Simulation summary

La5Sn3P [P63/mcm] | r2SCAN | solar absorptance of an opaque sample 54 % | luminous transmittance of a 10 nm thick film 28 % | bandwidth of hyperbolic dispersion 0.00 eV | average interband dielectric loss factor ε″ over the 800–2500 nm band 22
Cs2YLuS4 [P-3m1] | PET-MAD-S 1.6+D3(BJ) (machine-learned potential) | C44 28.10 GPa | Poisson's ratio (Hill) 0.240 | polycrystalline longitudinal sound velocity 4.221 km s⁻¹ | transverse acoustic velocity v_T in polycrystalline form 2.467 km s⁻¹ | Debye temperature from elastic wave velocities 268.8 K
Pd3CuSn2Sb6 [R-3] | MACE-MPA-0 (machine-learned potential) | enthalpy of formation -0.23 eV atom⁻¹
LiPdCd2 [Fm-3m] | r2SCAN | average QTAIM charge of Li 0.86 e | average QTAIM charge of Pd -0.79 e | average QTAIM charge of Cd -0.03 e
Sr6FeTi3O14 [P4mm] | r2SCAN+U | net magnetization 0.17 Bohr magnetons per atom
CsRb3In2Br6 [C2/m] | r2SCAN+rVV10 | EFG tensor eigenvalue V_zz for Cs -2.00 ×10²¹ V/m² | quadrupole asymmetry parameter for cesium 0.25 | Cs quadrupolar coupling constant C_Q (absolute value) 0.166 MHz | frequency of the uppermost Cs NQR line 0.035 MHz | EFG tensor eigenvalue V_zz for In -0.60 ×10²¹ V/m² | quadrupole asymmetry parameter for indium 0.52
NbIn32Sn16Te15 [P-4], (1 2 0) face | r2SCAN+rVV10 (remark: perhaps lowered by a distortion) | surface energy 0.48 J/m2
La3MgAg4 [P4/mmm] | r2SCAN | EFG tensor eigenvalue V_zz for Mg 0.29 ×10²¹ V/m² | quadrupole asymmetry parameter for magnesium 0.00 | Mg quadrupolar coupling constant C_Q (absolute value) 1.41 MHz | frequency of the uppermost Mg NQR line 0.424 MHz | EFG tensor eigenvalue V_zz for Ag 4.46 ×10²¹ V/m² | quadrupole asymmetry parameter for silver 0.22
Sr2Pd4In3 [Cmce] | r2SCAN | Pd 4d orbital occupancy per atom 9.5 | centroid of the occupied Pd 4d PDOS (E_F = 0) -3.00 eV | In 5s orbital occupancy per atom 1.3 | centroid of the occupied In 5s PDOS (E_F = 0) -5.82 eV | In 5p orbital occupancy per atom 2.3 | centroid of the occupied In 5p PDOS (E_F = 0) -2.61 eV
Ir2RhAl3 [Cmmm], -1% biaxial strain in the (001) plane | PBEsol | average volume per atom 13.2 Å^3/atom
Ga2AsSb [P3m1], at 8 GPa | r2SCAN | a 4.017 Å | unit cell dimension c 13.29 Å | density 6.010 g cm⁻³ | mean NN distance 2.442 Å | shortest center-to-vertex distance in the Sb coordination polyhedron 2.512 Å | distance from antimony to the furthest atom in its first coordination sphere 2.567 Å
NaCuZr2F11 [P-1], (0 1 0) face, terminated by F over F, from the bulk band edges | r2SCAN | conduction band minimum below the vacuum level 6.86 eV
Rh3Ni [R-3m], on the lattice of Co3Ni | PBEsol+DMFT | highest long-lived on-site d-electron moment in the paramagnetic (PM) phase 0.152 μ_B | max. d-shell μ_inst 1.265 μ_B | QP mass enhancement 1.313
glassy Al0.2857Mg0.1429O0.5714, Si replacing Al (Si(Al)), mean over sites | HSE06 (remark: this method failed its lab check; a learned potential made the glass; only 2 of 6 sites gave a value) | Anderson effective correlation energy U for the 0 charge state -0.91 eV
Hg2(AsO4)F [C2/c], vacancy on the As sublattice (V(As)), in equilibrium with the phases into which the crystal would decompose | r2SCAN with HSE06 band edges (remark: further charges may be stable) | formation energy (charge -3, Fermi level at VBM) 11.34 eV
V5Mo [P-3m1], -1.2% biaxial strain in the (0001) plane | r2SCAN | average volume per atom 13.5 Å^3/atom
Pt6Cu5Ge [Cmmm] | r2SCAN | ε_2 at 3 eV excluding the intraband (Drude) term 13 | ε_2 at 5 eV excluding the intraband (Drude) term 6.1
Cd3HgS2Te2 [P3m1] | B1WC | theoretical lowest direct bandgap 0.545 eV
NaTl3Tc2O8 [C2/m] | r2SCAN | Tc quadrupolar coupling constant C_Q (absolute value) 24.4 MHz | frequency of the uppermost Tc NQR line 4.05 MHz
MoTi2SSe5 [P3m1] | rev-vdW-DF2 | average volume per atom 20.5 Å^3/atom
Pb2Ge3O8 [C2/m] | SevenNet-l3i5 (machine-learned potential) | K_0 53 GPa
Ca2Cu2Si3 [Cmcm] | r2SCAN | C44 53.2 GPa | C55 61.3 GPa | C66 49.8 GPa
Dy2AuAl6Si4 [R-3m] | r2SCAN (remark: metallic, and in good metals electrons carry most of the heat) | ratio of bulk to shear moduli (K/G) 1.74 | v_l 5.57 km s⁻¹ | S-wave velocity V_S 3.17 km s⁻¹ | average elastic wave velocity v_m 3.53 km s⁻¹ | characteristic Debye temperature Θ 390 K | minimum lattice thermal conductivity κ_min 0.91 W/mK
Sr3MgTa2O9 [P-3m1] | r2SCAN with the gap of HSE06, with independent particles | max. principal optical refractive index extrapolated to zero photon energy 1.98 | single-oscillator energy E_0 9.6 eV